Computed values

DFT-r2SCAN gives triclinic Lu4Te4O26S4 (space group P-1) a conduction-band effective mass of 1.30 m0.
DFT-HSE06 gives orthorhombic Sc2SiO5 (space group Cmc21) a conduction-band effective mass of 1.85 m0.
r2SCAN+rVV10 gives InSbS4 (space group P2/m) a conduction-band effective mass of 0.62 m0.
DFT-PBEsol predicts that Cd2AgAlTe4 (space group I-42m) has a conduction-band effective mass of 0.08 m0.
DFT-r2SCAN gives orthorhombic VZnLiO4 (space group Imma) a conduction-band effective mass of 5.90 m0.
DFT-PBEsol gives monoclinic AgCNS (space group C2/c) (+3% uniaxial strain parallel to [100]) a conduction-band effective mass of 0.71 m0.
DFT-r2SCAN predicts that monoclinic CuBi3O6 (space group P2/m) has a conduction-band effective mass of 2.50 m0.
rSCAN gives BaB2HfO6 (space group R-3) a conduction-band effective mass of 1.16 m0.
r2SCAN+rVV10 gives triclinic NpAg2SrCl8 (space group P-1) a conduction-band effective mass of 27.00 m0.
DFT-r2SCAN gives tetragonal Ga2CuLiS4 (space group I-4) a conduction-band effective mass of 0.27 m0.
DFT-r2SCAN gives monoclinic YHOSe (space group P21/m) a conduction-band effective mass of 1.51 m0.
MGGAC predicts that tetragonal Ca4CsP2As (space group P4/mmm) has a conduction-band effective mass of 0.74 m0.
r2SCAN+U+rVV10 predicts that trigonal Co2TlCs3Br8 (space group P-3m1) has a conduction-band effective mass of 25.00 m0.
r2SCAN+rVV10 gives SrCa8As6 (space group R-3) a conduction-band effective mass of 1.00 m0.
r2SCAN+U predicts that α-UNa3O4 has a conduction-band effective mass of 12.00 m0.
r2SCAN+rVV10 gives tetragonal RbI2 (space group I4/mmm) a conduction-band effective mass of 0.81 m0.